Crystal, Space group, Functional, Result
MnNi2PdPt, P2_1/m, r2SCAN, cell volume V (Z = 2) 132.0 Å³
rutile germanium dioxide, -, PBEsol, cell volume V 56.63 Å³; number of atoms in the cell 6
niobium diphosphide (NbP2), C2/m, r2SCAN, cell volume V (Z = 4) 193.1 Å³
Li3As, Pm-3n, vdW-DF3-opt1, cell volume V (8 atoms) 114.6 Å³
neodymium vanadate (NdVO4), I4_1/amd, PBE+D3, cell volume V (Z = 4) 349.7 Å³
Cu2ZnGeTe3S, Cm, r2SCAN+rVV10, cell volume V 390.7 Å³; number of formula units Z 2; volume per atom 24.42 Å³
cesium hexafluorotitanate (Cs2TiF6), P-3m1, PBE, cell volume V 178.6 Å³; number of formula units Z 1
Zr4Co4Sb3P, P-43m, PET-OMat-S (machine-learned potential), cell volume V 216.4 Å³; number of formula units Z 1
Ni4Al3Si, R3, r2SCAN, cell volume V (hexagonal axes) 280.8 Å³; number of atoms in the cell 24
MgSrRh4, F-43m, PBEsol, cell volume V (24 atoms) 411.2 Å³
RbCoSe2, I-4m2, PBEsol, cell volume V (8 atoms) 194.6 Å³
La6Te4SO, C2/m, BEEF-vdW, cell volume V 716.2 Å³; number of formula units Z 2; volume per atom 29.84 Å³
rock-salt zinc oxide, -, r2SCAN, cell volume V (8 atoms) 78.32 Å³; volume per atom 9.790 Å³
Sc2Cr3Si4, P4_12_12, r2SCAN, cell volume V 521.6 Å³; number of formula units Z 4
SrTlSCl, R3m, sX-LDA, cell volume V (hexagonal axes) 353.5 Å³; number of atoms in the cell 12
VIrCuGa, F-43m, PBEsol, cell volume V (16 atoms) 210.7 Å³
SrPtPb3, I4mm, r2SCAN, cell volume V 293.1 Å³; number of atoms in the cell 10
MgSnS2, P4/mmm, revPBE, cell volume V (4 atoms) 88.85 Å³
Ba8AgGa2, C2/m, r2SCAN, cell volume V 980.1 Å³; number of formula units Z 2
CaY2Co, C2/m, r2SCAN, cell volume V (Z = 4) 465.8 Å³
La3Mg2N4, R-3m, r2SCAN, cell volume V (hexagonal axes) 437.7 Å³; number of atoms in the cell 27
Ce2(C3H2O6)3·6H2O, R32, r2SCAN+rVV10, "cell volume V (hexagonal axes, Z = 3) 1697 Å³"
Pb2HfNbO6, P4/mmm, MACE-MPA-0 (machine-learned potential), cell volume V (Z = 1) 141.4 Å³
cubic aluminum phosphide, -, vdW-DF2, cell volume V 175.9 Å³; number of formula units Z 4
Y3Mn2Co7, R-3m, r2SCAN, cell volume V (hexagonal axes) 545.8 Å³; number of atoms in the cell 36; volume per atom 15.16 Å³
InGa2AlP4, R3m, PBEsol, cell volume V (hexagonal axes) 515.5 Å³; number of formula units Z 3; volume per atom 21.48 Å³
BiSbSTe2, Cm, PBE+D3(BJ), cell volume V (20 atoms) 592.8 Å³
Tl4I3Br, Pm-3m, HSE06+D3, cell volume V (8 atoms) 316.0 Å³; volume per atom 39.50 Å³
silicon ditelluride (SiTe2), P2_1/c, r2SCAN+rVV10, cell volume V (24 atoms) 813.8 Å³
TeOBr2Cl2, P1, optB86b-vdW, cell volume V 169.9 Å³; number of formula units Z 1; volume per atom 28.32 Å³
Cs2NaIrCl6, P-3m1, PET-OMAD-S (machine-learned potential), cell volume V 296.9 Å³; number of atoms in the cell 10
MgSnZn2O4, P-42m, PBE, cell volume V (8 atoms) 112.1 Å³